Calculated properties

When holes in AlInSe6Zn3 (No. 146) is calculated with HSE06 + SOC, the Seebeck coefficient (1e+18 cm⁻³ doping, 300 K) is 479 μV/K, the Seebeck coefficient (1e+19 cm⁻³ doping, 300 K) is 286 μV/K, the Seebeck coefficient (1e+20 cm⁻³ doping, 300 K) is 124 μV/K and the Seebeck coefficient (1e+21 cm⁻³ doping, 300 K) is 42 μV/K. We ran DFT (r2SCAN) on HfScZn4 (No. 216) and found that its L* value is 82, its CIELAB a* is -1, its CIE 1976 b* coordinate is 17 and its CIELAB chroma is 17. When recoil-free γ-ray resonance absorption by iridium-193 in IrLa2Si (No. 38) is calculated with DFT (r2SCAN), the δ(Ir) relative to metallic Ir is 1.53 mm/s. We ran DFT (r2SCAN) on Be3O4Ru9 (No. 156) and found that its B_0 is 290 GPa. We ran DFT (r2SCAN) on Ba4Nb3O12 (No. 186) and found that its calculated electronic band gap is 0.0 eV. When Hg5MgSe4Te2 (No. 156) (with the lattice vectors of MgCd5Se4Te2) is calculated with PET-OMat-S (machine-learned potential), the lowest zone-center optical phonon frequency (negative if imaginary) is 13.67 cm-1. When CuNi (No. 12) is calculated with DFT (r2SCAN), the absolute value of eQV_zz/h at the copper nucleus is 3.72 MHz and the frequency of the uppermost Cu NQR line is 1.86 MHz. We ran DFT (PBEsol) on Ra2Pt2Ag (Immm) and found that its E_f is -0.5 eV per atom. When a neutral missing H atom (4-fold site) in CoH3Lu (No. 63) (pure-element reservoirs, 30-atom supercell) is calculated with hybrid DFT (HSE06) (remark: doubtful: it includes the strain energy of another functional's geometry), the E_f is 1.0 eV. We ran DFT (r2SCAN) on Sc2ZrCu4Si4 (Immm) and found that its modulus of rigidity is 93.8 GPa, its Young's modulus E is 230 GPa, its Poisson ratio is 0.22, its crystallographic density D_x is 5.58 g cm⁻³, its bulk modulus is 138 GPa and its elastic anisotropy index Aᵁ is 0.10. We ran DFT (r2SCAN) on FeRu5Ta6 (No. 71) and found that its Fermi-level density of states is 0.74 per eV per atom. When electron transport in BeS2Zn (No. 33) is calculated with r²SCAN + SOC, the Seebeck coefficient (1e+18 cm⁻³ doping, 900 K) is -744 μV/K, the Seebeck coefficient (1e+19 cm⁻³ doping, 900 K) is -546 μV/K, the Seebeck coefficient (1e+20 cm⁻³ doping, 900 K) is -349 μV/K and the Seebeck coefficient (1e+21 cm⁻³ doping, 900 K) is -163 μV/K. When Ir2RuSc8 (No. 12) is calculated with DFT (r2SCAN), the C46 is 4.3 GPa. We ran PBEsol + SOC on Ti3Ir2Ga3 (P-62m) and found that its plasma frequency ω_p is 2.1 eV, its RMS Fermi speed is 0.29 ×10⁶ m/s, its spin-summed Fermi-level DOS is 0.31 per eV per atom, its EPC constant λ is 0.32, its transport e-ph coupling strength (λ_tr) is 0.37 and its phonon energy at 50% of the integrated transport EPC strength λ_tr is 18 meV. When YMn2Al9 (P6/mmm) is calculated with DFT (r2SCAN), the Y local moment is 0.17 μB. We ran HISS on Zn on the Si site (site 2 of 3) in Mg9Si5 (No. 176) (site fraction 1/10) and found that its density of states N(E) averaged over approximately E_F ± 0.4 eV is 0.191 states/eV per atom. When SrGa2O4 (P21/c) is calculated with DFT (r2SCAN), the average phonon frequency of the Sr atoms is 130 cm-1, the average phonon frequency of the Ga atoms is 253 cm-1 and the average phonon frequency of the O atoms is 445 cm-1. When Bi2O3 (P-421c) is calculated with DFT (r2SCAN) (remark: signs depend on the cell's orientation), the clamped-ion electro-optic coefficient r41 is 0.43 pm/V and the clamped-ion electro-optic coefficient r63 is 0.44 pm/V. We ran DFT (r2SCAN) on Ca3InO (Pm-3m) and found that its modulus of rigidity is 30.4 GPa, its Young's modulus E is 76.9 GPa, its Poisson ratio is 0.26, its crystallographic density D_x is 3.63 g cm⁻³, its bulk modulus is 54.2 GPa and its elastic anisotropy index Aᵁ is 2.2. When CrIr (No. 62) is calculated with DFT (r2SCAN), the average partial charge on chromium by Bader partitioning is 0.92 e and the average partial charge on iridium by Bader partitioning is -0.92 e. When Cd on the Ti site in O66.67Ti33.33 glass (site average) is calculated with hybrid DFT (HSE06) (remark: this method failed its lab check; a learned potential made the glass; the carrier often lies away from the defect), the acceptor level (0/1-) above E_v is 2.44 eV, the acceptor level (0/1-) below E_c is 1.80 eV, the double acceptor level (1-/2-) above E_v is 1.35 eV and the double acceptor level (1-/2-) below E_c is 2.89 eV. We ran DFT (r2SCAN) on Ba2Pt3AgGa4 (P-4m2) (remark: metallic, and in good metals electrons carry most of the heat) and found that its Pugh ratio (K/G) is 4.90, its speed of sound (longitudinal) is 3.35 km/s, its transverse wave speed c_T is 1.34 km/s, its average acoustic velocity is 1.52 km/s, its Debye temp. is 163 K and its κ_ph,min is 0.43 W m⁻¹ K⁻¹. We ran DFT (r2SCAN) on B6Ba7GeO18 (No. 148) and found that its C11 is 105 GPa, its C12 is 40.5 GPa, its C13 is 61.4 GPa, its C33 is 143 GPa, its C44 is 28.8 GPa and its C14 is 0.5 GPa. We ran hybrid DFT (HSE06) on Li3SbS4 (I4/mmm) (at 3 GPa) (remark: doubtful: the average over energy may be far from the value at the Fermi level itself, and can even change the other way) and found that its density of states N(E) averaged over approximately E_F ± 0.2 eV is 0.230 states/eV per atom.